r²SCAN+rVV10 run on monoclinic LuNbO4(010)/cubic CaTe(100) interface, coincidence cell 2 finished: interfacial work of separation = 0.568 J m⁻², shortest interatomic distance across the interface = 2.32 Å, interfacial dipole shift = 0.181 eV
r²SCAN+rVV10 run on F-43m SiC(111)B on P-3m1 HfS2(0001) finished: interfacial work of separation = 0.69 J m⁻², shortest interatomic distance across the interface = 2.22 Å, interfacial dipole shift = -0.06 eV